DFT results

- Ba2Ag6ZnGa (R-3m): r2SCAN 11 component of the elastic stiffness tensor in Voigt notation 82.5 GPa, 12 component of the elastic stiffness tensor in Voigt notation 41.5 GPa, 13 component of the elastic stiffness tensor in Voigt notation 41.8 GPa, 33 component of the elastic stiffness tensor in Voigt notation 68.4 GPa, 44 component of the elastic stiffness tensor in Voigt notation 16.9 GPa, 14 component of the elastic stiffness tensor in Voigt notation -9.8 GPa
- CsH3P2O7·H2O (P-1): r2SCAN 11 component of the elastic stiffness tensor in Voigt notation 49.0 GPa, 12 component of the elastic stiffness tensor in Voigt notation 11.8 GPa, 13 component of the elastic stiffness tensor in Voigt notation 9.6 GPa, 22 component of the elastic stiffness tensor in Voigt notation 42.7 GPa, 23 component of the elastic stiffness tensor in Voigt notation 14.4 GPa, 33 component of the elastic stiffness tensor in Voigt notation 30.4 GPa
- C10H14Cd2Cl4CuN4O8 (P-1): r2SCAN+rVV10 11 component of the elastic stiffness tensor in Voigt notation 42.7 GPa, 12 component of the elastic stiffness tensor in Voigt notation 21.9 GPa, 13 component of the elastic stiffness tensor in Voigt notation 22.2 GPa, 22 component of the elastic stiffness tensor in Voigt notation 32.0 GPa, 23 component of the elastic stiffness tensor in Voigt notation 18.5 GPa, 33 component of the elastic stiffness tensor in Voigt notation 28.3 GPa
- TiO2 (C2/m): r2SCAN 46 component of the elastic stiffness tensor in Voigt notation -0.3 GPa
- C6H20Br2N2O2 (P-1): r2SCAN+rVV10 45 component of the elastic stiffness tensor in Voigt notation -0.1 GPa, 46 component of the elastic stiffness tensor in Voigt notation -0.5 GPa, 56 component of the elastic stiffness tensor in Voigt notation -1.4 GPa
- Ga2Te5 (I4/m): r2SCAN+rVV10 11 component of the elastic stiffness tensor in Voigt notation 50.1 GPa, 12 component of the elastic stiffness tensor in Voigt notation 1.5 GPa, 13 component of the elastic stiffness tensor in Voigt notation 11.0 GPa, 33 component of the elastic stiffness tensor in Voigt notation 71.2 GPa, 44 component of the elastic stiffness tensor in Voigt notation 19.1 GPa, 66 component of the elastic stiffness tensor in Voigt notation 19.9 GPa
- C12H28N6NiS2 (P-1): r2SCAN+rVV10 45 component of the elastic stiffness tensor in Voigt notation 2.6 GPa, 46 component of the elastic stiffness tensor in Voigt notation -1.3 GPa, 56 component of the elastic stiffness tensor in Voigt notation -1.2 GPa
- VSbS3 (Pnma): r2SCAN+rVV10 11 component of the elastic stiffness tensor in Voigt notation 60.6 GPa, 12 component of the elastic stiffness tensor in Voigt notation 33.0 GPa, 13 component of the elastic stiffness tensor in Voigt notation 23.4 GPa, 22 component of the elastic stiffness tensor in Voigt notation 134 GPa, 23 component of the elastic stiffness tensor in Voigt notation 23.7 GPa, 33 component of the elastic stiffness tensor in Voigt notation 53.3 GPa
- La2Ru2Al3 (C2/m): r2SCAN 11 component of the elastic stiffness tensor in Voigt notation 125 GPa, 12 component of the elastic stiffness tensor in Voigt notation 81.6 GPa, 13 component of the elastic stiffness tensor in Voigt notation 62.1 GPa, 22 component of the elastic stiffness tensor in Voigt notation 145 GPa, 23 component of the elastic stiffness tensor in Voigt notation 76.9 GPa, 33 component of the elastic stiffness tensor in Voigt notation 148 GPa
- triplite-type Co2(PO4)F (C2/c): r2SCAN+U 46 component of the elastic stiffness tensor in Voigt notation 3.5 GPa
- Mn3(P2O7)2 (P-1): r2SCAN+U 11 component of the elastic stiffness tensor in Voigt notation 120 GPa, 12 component of the elastic stiffness tensor in Voigt notation 46.7 GPa, 13 component of the elastic stiffness tensor in Voigt notation 39.4 GPa, 22 component of the elastic stiffness tensor in Voigt notation 60.1 GPa, 23 component of the elastic stiffness tensor in Voigt notation 29.4 GPa, 33 component of the elastic stiffness tensor in Voigt notation 103 GPa
- Cr4Al3 (I4/mmm): r2SCAN 11 component of the elastic stiffness tensor in Voigt notation 226 GPa, 12 component of the elastic stiffness tensor in Voigt notation 53.8 GPa, 13 component of the elastic stiffness tensor in Voigt notation 61.8 GPa, 33 component of the elastic stiffness tensor in Voigt notation 170 GPa, 44 component of the elastic stiffness tensor in Voigt notation 138 GPa, 66 component of the elastic stiffness tensor in Voigt notation 132 GPa
- Ba2Cu3O5 (Immm): r2SCAN 44 component of the elastic stiffness tensor in Voigt notation 36.8 GPa, 55 component of the elastic stiffness tensor in Voigt notation 33.4 GPa, 66 component of the elastic stiffness tensor in Voigt notation 72.2 GPa
- La2SF4 (P42/mnm): r2SCAN 11 component of the elastic stiffness tensor in Voigt notation 121 GPa, 12 component of the elastic stiffness tensor in Voigt notation 93.4 GPa, 13 component of the elastic stiffness tensor in Voigt notation 74.4 GPa, 33 component of the elastic stiffness tensor in Voigt notation 195 GPa, 44 component of the elastic stiffness tensor in Voigt notation 54.4 GPa, 66 component of the elastic stiffness tensor in Voigt notation 43.5 GPa
- ScPt5Ge (P4/mmm): r2SCAN 11 component of the elastic stiffness tensor in Voigt notation 306 GPa, 12 component of the elastic stiffness tensor in Voigt notation 179 GPa, 13 component of the elastic stiffness tensor in Voigt notation 155 GPa, 33 component of the elastic stiffness tensor in Voigt notation 302 GPa, 44 component of the elastic stiffness tensor in Voigt notation 86.8 GPa, 66 component of the elastic stiffness tensor in Voigt notation 124 GPa
- Y2IrGa2 (C2/m): r2SCAN 44 component of the elastic stiffness tensor in Voigt notation 60.8 GPa, 55 component of the elastic stiffness tensor in Voigt notation 50.7 GPa, 66 component of the elastic stiffness tensor in Voigt notation 51.8 GPa, 15 component of the elastic stiffness tensor in Voigt notation -5.0 GPa, 25 component of the elastic stiffness tensor in Voigt notation 7.6 GPa, 35 component of the elastic stiffness tensor in Voigt notation -5.1 GPa
- ScHfPt4Al2 (P-6m2): r2SCAN 11 component of the elastic stiffness tensor in Voigt notation 270 GPa, 12 component of the elastic stiffness tensor in Voigt notation 156 GPa, 13 component of the elastic stiffness tensor in Voigt notation 122 GPa, 33 component of the elastic stiffness tensor in Voigt notation 276 GPa, 44 component of the elastic stiffness tensor in Voigt notation 59.1 GPa
- MgInVO4 (P41): r2SCAN+U 11 component of the elastic stiffness tensor in Voigt notation 256 GPa, 12 component of the elastic stiffness tensor in Voigt notation 100 GPa, 13 component of the elastic stiffness tensor in Voigt notation 127 GPa, 33 component of the elastic stiffness tensor in Voigt notation 222 GPa, 44 component of the elastic stiffness tensor in Voigt notation 84.4 GPa, 66 component of the elastic stiffness tensor in Voigt notation 52.9 GPa
- Na3Pt10Si5 (R32): r2SCAN 11 component of the elastic stiffness tensor in Voigt notation 158 GPa, 12 component of the elastic stiffness tensor in Voigt notation 130 GPa, 13 component of the elastic stiffness tensor in Voigt notation 118 GPa, 33 component of the elastic stiffness tensor in Voigt notation 313 GPa, 44 component of the elastic stiffness tensor in Voigt notation 55.6 GPa, 14 component of the elastic stiffness tensor in Voigt notation -5.4 GPa
- CaZn11Ge (C2/m): r2SCAN 46 component of the elastic stiffness tensor in Voigt notation -4.1 GPa
- Cs2Cu2Sb2Se5 (P-1): r2SCAN+rVV10 11 component of the elastic stiffness tensor in Voigt notation 43.8 GPa, 12 component of the elastic stiffness tensor in Voigt notation 12.6 GPa, 13 component of the elastic stiffness tensor in Voigt notation 14.9 GPa, 22 component of the elastic stiffness tensor in Voigt notation 30.5 GPa, 23 component of the elastic stiffness tensor in Voigt notation 14.7 GPa, 33 component of the elastic stiffness tensor in Voigt notation 53.2 GPa
- Ti6WZn5 (Cmmm): r2SCAN 44 component of the elastic stiffness tensor in Voigt notation 101 GPa, 55 component of the elastic stiffness tensor in Voigt notation 99.7 GPa, 66 component of the elastic stiffness tensor in Voigt notation 17.1 GPa
- C22H28N6O8Zn (P-1): r2SCAN+rVV10 45 component of the elastic stiffness tensor in Voigt notation -6.9 GPa, 46 component of the elastic stiffness tensor in Voigt notation -2.0 GPa, 56 component of the elastic stiffness tensor in Voigt notation -2.0 GPa
- Pd6Te (R-3m): r2SCAN (remark: elastically unstable) 11 component of the elastic stiffness tensor in Voigt notation 241 GPa, 12 component of the elastic stiffness tensor in Voigt notation 138 GPa, 13 component of the elastic stiffness tensor in Voigt notation 102 GPa, 33 component of the elastic stiffness tensor in Voigt notation 277 GPa, 44 component of the elastic stiffness tensor in Voigt notation 19.5 GPa, 14 component of the elastic stiffness tensor in Voigt notation 36.4 GPa